{"compound": "MoN2", "space_group": "P-6m2", "method": "r2SCAN", "root-mean-square displacement of Mo along one axis at 298 K [Å]": 0.038, "root-mean-square displacement of N along one axis at 298 K [Å]": 0.053}
{"compound": "CeNaFr₂I₆", "space_group": "Fm3̄m, #225", "method": "r2SCAN+U", "minimum cerium–iodine bond distance d_min [Å]": 3.12, "minimum sodium–iodine bond distance d_min [Å]": 3.13, "minimum francium–iodine bond distance d_min [Å]": 4.42}
{"compound": "Al₂InB₂N₅", "space_group": "Imm2, #44", "method": "PET-OMat-S (machine-learned potential)", "bulk elastic modulus [GPa]": 215}
{"compound": "In₂SSe₂", "space_group": "P3̄m1, #164", "method": "SCAN", "calculated energy band gap [eV]": 0.47}
{"compound": "hexagonal lithium phosphide", "system": "Er-on-Li substitution (ErLi), 2b (0 0 0.25), allowed μi giving the lowest defect E_form", "method": "r2SCAN with HSE06 band edges", "remark": "further charges may be stable", "defect formation energy of the +2 charge state for EF at the valence band edge [eV]": -1.02, "defect formation energy of the +1 charge state for EF at the valence band edge [eV]": 0.14, "defect formation energy of the 0 charge state for EF at the valence band edge [eV]": 1.41}
{"compound": "C₁₇H₁₈N₂O₃", "space_group": "P1̄, #2", "method": "r2SCAN+rVV10", "hole effective mass mh* at 18° to the [101̄] axis [m₀]": 5.1, "hole effective mass at 13° from the a axis [m₀]": 13, "hole effective mass mh* at 18° from the b* axis [m₀]": 44}
{"compound": "ZrRhZn", "space_group": "Cmcm", "system": "(130) surface, ending in Rh over Zr", "method": "r2SCAN", "WF [eV]": 3.88}
{"compound": "WCrGaO₆", "space_group": "P4₂nm, #102", "system": "T = 600 K", "method": "r2SCAN+U", "median phonon MFP for thermal transport [nm]": 29, "median group speed of heat-conducting phonon modes [km/s]": 3.7, "κ-weighted median phonon relaxation time [ps]": 7.0}
{"compound": "WVGe", "space_group": "P4/nmm", "method": "optB88-vdW", "volume per atom [Å3/atom]": 14.9}
{"compound": "Al₂BeSiN₄", "space_group": "I4̄2m, #121", "system": "vacant N site (VN)", "method": "HSE06", "(3+/2+) defect level above the top of the valence band [eV]": 0.81, "(3+/2+) defect level below the bottom of the conduction band [eV]": 3.88, "(2+/1+) defect level above the top of the valence band [eV]": 0.92, "(2+/1+) defect level below the bottom of the conduction band [eV]": 3.77, "(1+/0) defect level above the top of the valence band [eV]": 4.16, "(1+/0) defect level below the bottom of the conduction band [eV]": 0.53}
{"compound": "SrP₃", "space_group": "C2/m, #12", "system": "interstitial H atom (Hᵢ), at the allowed chemical potentials that minimize its formation energy", "method": "r2SCAN with HSE06 band edges", "remark": "further charges may be stable", "defect formation enthalpy with the Fermi energy at midgap [eV]": 1.37}
{"compound": "Ba2SbBr", "space_group": "C2/c", "method": "r2SCAN+rVV10", "formation energy [eV atom⁻¹]": -1.80}